Calculated properties

- Sr2CaBr6 in P4_2/mnm: r²SCAN+rVV10 Br 4p orbital occupancy per atom 5.8, centroid of the occupied Br 4p PDOS (E_VBM = 0) -1.17 eV
- GaAs, Ti_i: r²SCAN with HSE06 band edges (remark: further charges may be stable) double donor level (+/2+) above Ev 0.44 eV, double donor level (+/2+) below Ec 0.91 eV